Calculated properties

compound	space group	theory	remark	result
cubic CuCr$_5$Se$_8$	F-43m, #216	r2SCAN	-	conventional cell volume (Z = 4) 1153 Å³; volume per atom 20.59 Å³
orthorhombic CrRh$_2$	Cmcm, #63	SevenNet-0 (machine-learned potential)	doubtful: it relaxed to a cell whose proportions differ from the given one's by over 8%	conventional cell volume (12 atoms) 161.2 Å³
L12 Pt$_3$Pb	-	EAM (force field)	-	conventional cell volume (4 atoms) 75.13 Å³
Ca2Li4Zn3Ga	P-4m2	MACE-MPA-0 (machine-learned potential)	-	conventional cell volume 207.1 Å³; number of atoms in the cell 10
orthorhombic Ta$_2$S$_5$	Cmmm, #65	PBEsol	-	conventional cell volume (14 atoms) 334.1 Å³
orthorhombic intermetallic YScCo2Ga10	No. 47	LDA	-	conventional cell volume 217.8 Å³; number of formula units Z 1
trigonal SrZrSO$_6$	P312, #149	PBEsol	-	conventional cell volume (9 atoms) 116.6 Å³
monoclinic NbSnSe$_4$	C2/m, #12	rev-vdW-DF2	-	conventional cell volume (12 atoms) 293.8 Å³
monoclinic BaSeO	Cc, #9	PBEsol	-	conventional cell volume (Z = 4) 293.9 Å³
orthorhombic HfAsTe	Immm, #71	r²SCAN+rVV10	-	conventional cell volume 266.4 Å³; number of formula units Z 4
ZnCdSn2Sb4	I-4	PET-MAD-S 1.6 (machine-learned potential)	-	conventional cell volume 530.0 Å³; number of formula units Z 2
monoclinic Li$_2$BaSiSSe$_3$	Cm, #8	PBEsol	-	conventional cell volume (Z = 2) 380.4 Å³
tetragonal ordered In$_{0.5}$Ga$_{0.25}$Al$_{0.25}$Sb	I-42m, #121	optB86b-vdW	-	conventional cell volume (16 atoms) 518.7 Å³
BaSr3O8	Imm2	HSE06	-	conventional cell volume 439.4 Å³; number of formula units Z 2
monoclinic Hf$_3$CoBi	P2$_1$/m, #11	PBEsol	-	conventional cell volume 202.4 Å³; number of atoms in the cell 10
monoclinic TaVO$_5$	C2/c, #15	r²SCAN+U+rVV10	-	conventional cell volume (Z = 4) 384.4 Å³